Crystal  Symmetry  Theory  Result
cubic W₃Pt  Pm3̄n, no. 223  r2SCAN  volume of the conventional unit cell 126.0 Å³; number of formula units Z 2
tetragonal LiInO₂  I4₁/amd, no. 141  HSE06  unit cell volume 174.9 Å³; number of formula units Z 4
monoclinic NiRh₂Ir  C2/m, no. 12  r2SCAN  volume of the unit cell 105.2 Å³; number of atoms in the cell 8; volume per atom 13.15 Å³
tetragonal ZrH₂  -  PBEsol  volume of the unit cell (6 atoms) 53.57 Å³
TiMn3P2  P21/m  r2SCAN  volume of the conventional unit cell (12 atoms) 153.4 Å³
orthorhombic LuScTe₂BrCl  Pmm2, no. 25  r2SCAN+rVV10  conventional cell volume 187.4 Å³; number of atoms in the cell 6
orthorhombic RhCo₃Ni₂  Amm2, no. 38  r2SCAN  conventional cell volume (Z = 2) 135.7 Å³; volume per atom 11.31 Å³
monoclinic Cd₃Zn₃S₂TeSe₃  Pm, no. 6  Stillinger-Weber (force field)  unit cell volume 301.2 Å³; number of atoms in the cell 12
Sn2S3Te  Pm  HSE06+D3(BJ)  unit-cell volume (6 atoms) 146.4 Å³
tetragonal LaNiAsH  P4/nmm, no. 129  r2SCAN  unit-cell volume (8 atoms) 129.5 Å³
tetragonal Re₃FeCo₄  I4/mmm, no. 139  MACE-MPA-0 (machine-learned potential)  cell volume (16 atoms) 193.5 Å³; volume per atom 12.09 Å³
LiMoPd3  I4mm  r2SCAN  cell volume V (Z = 6) 429.3 Å³
orthorhombic Rb₂Li₂HfSe₄  C222, no. 21  vdW-DF2  volume of the unit cell 566.9 Å³; number of atoms in the cell 18
tetragonal Ac₄NiMn₃O₁₂  P4/m, no. 83  r2SCAN+U  volume of the conventional unit cell (20 atoms) 247.4 Å³; volume per atom 12.37 Å³
tetragonal LaCu₂GeSi  I4mm, no. 107  r2SCAN  unit cell volume (10 atoms) 175.4 Å³
hexagonal HfWS₂Te₂  P6̄m2, no. 187  LDA  unit cell volume (6 atoms) 131.8 Å³